Calculated properties

Fr3Sb2Cl9 in #164
functional: r2SCAN+rVV10
unit-cell volume (Z = 1): 461.6 Å³

TiV2O4 in #186
functional: r2SCAN+U
unit cell volume (Z = 4): 314.7 Å³
volume per atom: 11.24 Å³

Sc4CoIn in #71
functional: r²SCAN
volume of the unit cell: 511.0 Å³
number of formula units Z: 4

Mn3Fe6Co2Ni4 in #2
functional: GGA-PBEsol
remark: doubtful
unit cell volume (Z = 1): 154.7 Å³